Calculations on NiPd6Sn (P4/mmm) with r2SCAN yield a magnetic moment per formula unit of 0.00 μB. With HSE06, we obtain for rock-salt CeTe a total magnetic moment of 1.08 μB per formula unit. Calculations on Ba1 Co4 O7 Y1 (Cm) with r2SCAN+U yield a net magnetisation of 1.00 μB per formula unit. With LDA, we obtain for Cl1 O1 V1 (Pmmn) (remark: other calculations of this phase find no net moment) a net moment m per formula unit of 2.00 μB. Calculations on K1 La1 O6 Sn2 (I-42m) with r2SCAN+rVV10 yield a magnetic moment of 0.00 μB per formula unit. With HSEsol, we obtain for Cd1 Cu2 Se2 Sn1 Te2 (Fmm2) a net magnetic moment of 0.00 μB/formula unit. With r2SCAN, we obtain for Cd1 Ga2 Sb2 Te1 (Imm2) a magnetic moment of 0.00 μB/formula unit. With HSE06, we obtain for inverse trirutile Cr2WO6 (P42/mnm) a magnetic moment of 0.00 μB/formula unit.